{"formula": "trigonal ordered W0.75Mo0.25Te1.5Se0.5", "sg": "P3m1", "xc": "r2SCAN+SOC", "remark": "The undoped crystal's own electrons and holes change the coefficient by 10 μV/K or more up to 10¹⁹ per cm³ at 300 K, up to 10¹⁹ at 600 K and up to 10²⁰ at 900 K, and the second set's often at heavier doping and lower temperature too. Those values, of which some even have their sign reversed, hang on the gap, and on giving electrons and holes the same relaxation time. r2SCAN usually makes a gap too narrow. HSE06 gives these bands a gap of 0.30 eV", "undoped conductivity over relaxation time (300 K) [×10¹⁸ per Ω m s]": 0.11, "undoped conductivity over relaxation time (600 K) [×10¹⁸ per Ω m s]": 0.98, "undoped conductivity over relaxation time (900 K) [×10¹⁸ per Ω m s]": 2.3}
{"formula": "monoclinic AgGeSiP3", "sg": "Cm", "xc": "r2SCAN+SOC", "remark": "The undoped crystal's own electrons and holes change the coefficient by 10 μV/K or more up to 10²⁰ per cm³ at 300 K, up to 10²⁰ at 600 K and up to 10²⁰ at 900 K, and the second set's often at heavier doping and lower temperature too. Those values, of which some even have their sign reversed, hang on the overlap, and on giving electrons and holes the same relaxation time. r2SCAN can close a real gap. HSE06 gives these bands a gap of 0.31 eV", "undoped conductivity over relaxation time (third, 300 K) [×10¹⁸ per Ω m s]": 1.2, "undoped conductivity over relaxation time (third, 600 K) [×10¹⁸ per Ω m s]": 2.2, "undoped conductivity over relaxation time (third, 900 K) [×10¹⁸ per Ω m s]": 3.8}